DFT results

* SrCu2F8 (I422): DFT-r2SCAN average Bader volume per Sr atom 16.5 Å³, average Bader volume per Cu atom 9.1 Å³, average Bader volume per F atom 15.0 Å³
* Ca2 In2 Zn15 (R-3m, rhombohedral): DFT-r2SCAN heat of formation -0.19 eV per atom
* bilayer with hafnium disulfide on top of lead iodide: r2SCAN+rVV10 with HSE06 band edges conduction band offset ΔEc (positive if lower in PbI2) -0.618 eV
* Al8 Hf2 Mg1 Zn1 (I-4m2, tetragonal): DFT-r2SCAN calculated band-gap energy 0.00 eV
* Ag2 Ga1 S4 Sb1 (Pmn21, orthorhombic): DFT-r2SCAN calculated band-gap energy 1.47 eV
* In2 Sn1 Sr8 (Immm, orthorhombic): DFT-r2SCAN mean atoms-in-molecules (AIM) charge on Sr 1.07 e, mean atoms-in-molecules (AIM) charge on In -2.94 e, mean atoms-in-molecules (AIM) charge on Sn -2.68 e
* Mn2 O5 V1 (C2/c, monoclinic), T = 300 K: r2SCAN+U κL,a 4.8 W/m·K, phonon thermal conductivity along b 3.3 W/m·K, lattice part of the thermal conductivity along c 3.4 W/m·K
* Al1 B2 Ga1 N4 (Cm, monoclinic): TM electron effective mass 0.74 m_e